{"compound": "NbEuNa₅As₄", "space_group": "Cc, No. 9", "method": "PBE+U", "magnetic moment [μB per formula unit]": 0.00}
{"compound": "Zn₂Hf₄O", "space_group": "C2/m, No. 12", "method": "r²SCAN", "magnetic moment per formula unit [μB]": 0.00}
{"compound": "Pd₂LaSi₂", "space_group": "I4/mmm, No. 139", "method": "r2SCAN+rVV10", "net magnetic moment [μB per formula unit]": 0.00}
{"compound": "Mg₄Ca₉Sb₉", "space_group": "Pbam, No. 55", "method": "r²SCAN", "total magnetic moment [μB per formula unit]": 0.00}
{"compound": "K3Mo6Te6F", "space_group": "P-6m2", "method": "r2SCAN+rVV10", "total magnetic moment per formula unit [μB]": 0.00}
{"compound": "Co₃Fe₅Mn₂", "space_group": "P2/m, No. 10", "method": "rev-vdW-DF2", "remark": "doubtful; another spin order may be lower", "net moment per formula unit [μB]": 5.97}
{"compound": "BePd₃H", "space_group": "P4/mmm, No. 123", "method": "r²SCAN", "magnetic moment per formula unit [μB]": 0.00}
{"compound": "Pt₂Ni₉Fe", "space_group": "P4/mmm, No. 123", "method": "r²SCAN", "net magnetic moment [μB per formula unit]": 10.64}
{"compound": "NbReS3Se", "space_group": "P3m1", "method": "r2SCAN+rVV10", "remark": "another spin order may be lower", "magnetic moment [μB per formula unit]": 0.98}
{"compound": "In₆NiCo₂La", "space_group": "Pmmn, No. 59", "method": "GGA-PBE", "remark": "another spin order may be lower", "net magnetic moment [μB/formula unit]": 2.09}
{"compound": "Co₂TaMg", "space_group": "P4/mmm, No. 123", "method": "r²SCAN", "remark": "other calculations of this phase find no net moment", "magnetic moment [μB per formula unit]": 1.31}
{"compound": "D022 VAl3", "space_group": "I4/mmm", "method": "r2SCAN-L", "magnetic moment [μB per formula unit]": 0.00}
{"compound": "TiCrIr2B2", "space_group": "P-62m", "method": "r²SCAN", "remark": "the magnetic order is undecided", "net moment [μB/formula unit]": 0.69}
{"compound": "PtRa₂", "space_group": "R3̄m, No. 166", "method": "r²SCAN", "total magnetic moment per formula unit [μB]": 0.00}
{"compound": "BeCoTa₄", "space_group": "P4/mcc, No. 124", "method": "r²SCAN", "net magnetisation per formula unit [Bohr magnetons]": 0.00}
{"compound": "SnTiTl₄O₆", "space_group": "P1̄, No. 2", "method": "r2SCAN+U", "total magnetic moment [μB/formula unit]": 0.00}